According to Stillinger-Weber (force field), CdS (P3121) has a unit-cell volume (Z = 3) of 146.0 Å³. According to BLYP, LuRu$_2$RhB$_2$ (Cmmm) has a volume of the unit cell of 163.6 Å³ and a number of atoms in the cell of 12. According to SCAN+rVV10, CaCd$_2$ZnTe$_4$ (R3m) has a cell volume (hexagonal axes) of 835.6 Å³, a number of formula units Z of 3 and a volume per atom of 34.82 Å³. At the r2SCAN level, Li$_2$SiS$_3$ (Cc) shows a unit-cell volume (24 atoms) of 467.3 Å³. According to PBE+D3(BJ), Sn$_3$GeTe$_8$ (P2/m) has a unit cell volume of 354.0 Å³ and a number of formula units Z of 1. At the PET-OMat-S (machine-learned potential) level, MnAlPb (P4/nmm) shows a volume of the conventional unit cell of 117.2 Å³ and a number of atoms in the cell of 6. At the SevenNet-0 (machine-learned potential) level, Sn$_2$GePb (I$\bar{4}$2d) shows a unit cell volume (Z = 4) of 569.9 Å³ and a volume per atom of 35.62 Å³. At the r2SCAN+rVV10 level, Cs2MnTe2 (Ibam) shows a unit-cell volume (20 atoms) of 855.4 Å³. At the PBE level, disodium disulfide (P6$_3$/mmc) shows a unit cell volume of 112.4 Å³ and a number of atoms in the cell of 4. At the PBEsol+D3(BJ) level, Al3SbO7 (R3m) shows a cell volume (hexagonal axes) of 364.9 Å³ and a number of formula units Z of 3. According to PET-OMat-S+D3(BJ) (machine-learned potential), Hg$_4$Te$_3$Se (Pm) has a unit cell volume of 246.9 Å³ and a number of formula units Z of 1. According to r2SCAN+rVV10, KNaSn$_2$O$_3$ (P2$_1$3) has a unit cell volume of 513.2 Å³ and a number of formula units Z of 4. According to PBEsol, LaTh2Mn3C6 (Amm2) has a conventional cell volume of 321.6 Å³, a number of atoms in the cell of 24 and a volume per atom of 13.40 Å³. At the r2SCAN level, TiW$_2$Ni (Pmm2) shows a conventional cell volume (36 atoms) of 532.1 Å³ and a volume per atom of 14.78 Å³. At the PBE level, L12 Pd$_3$Sn shows a cell volume of 65.89 Å³ and a number of atoms in the cell of 4. At the r2SCAN+rVV10 level, K$_6$CuBiO$_2$ (C2/m) shows a unit cell volume (20 atoms) of 560.6 Å³. At the MACE-MPA-0 (machine-learned potential) level, Hf$_2$NiCu$_3$Ga$_2$ (P3m1) shows a cell volume (Z = 1) of 119.8 Å³. According to N12, Ti$_2$CN (P3m1) has a unit cell volume of 113.2 Å³, a number of formula units Z of 3 and a volume per atom of 9.429 Å³. According to PBE, SiPdGe (P4/nmm) has a volume of the conventional unit cell (6 atoms) of 100.6 Å³. At the r2SCAN level, ZrCoSi2 (Immm) shows a volume of the unit cell (32 atoms) of 465.6 Å³. At the PBEsol level, RbLiTe (P4/nmm) shows a unit cell volume (6 atoms) of 188.2 Å³. According to MACE-MPA-0 (machine-learned potential), nickel thioindate (I$\bar{4}$) has a volume of the unit cell (14 atoms) of 329.8 Å³. At the revPBE+D3 level, hexagonal dinickel phosphide shows a unit-cell volume (9 atoms) of 95.13 Å³. According to PET-OMat-S (machine-learned potential), Fe$_5$CoNi$_6$ (Immm) has a unit cell volume (24 atoms) of 267.4 Å³. At the PBE level, MnNi$_4$ (I4/mmm) shows a unit cell volume (Z = 2) of 113.6 Å³. According to PBE, PdAuZnGa (P4/nmm) has a unit cell volume of 125.5 Å³ and a number of formula units Z of 2. According to PET-OMat-S (machine-learned potential), Ga$_2$AlPAs$_2$ (Cm) has a volume of the unit cell of 272.5 Å³ and a number of formula units Z of 2. According to r2SCAN, Sc$_3$Fe$_7$Ga$_2$ (R$\bar{3}$m) has a unit cell volume (hexagonal axes, Z = 3) of 527.4 Å³. At the LDA level, Ge$_6$S$_5$Se (C2/m) shows a cell volume (Z = 2) of 454.4 Å³. According to r2SCAN+rVV10, SmTl3Sb2Se6 (C2/m, monoclinic) has a unit cell volume (24 atoms) of 689.3 Å³. According to HSE06, Rb$_4$ZnP$_2$ (R$\bar{3}$m) has a unit-cell volume (hexagonal axes) of 817.1 Å³ and a number of atoms in the cell of 21. According to r2SCAN, VRu3B8 (Pmm2) has a unit cell volume (12 atoms) of 105.0 Å³ and a volume per atom of 8.750 Å³.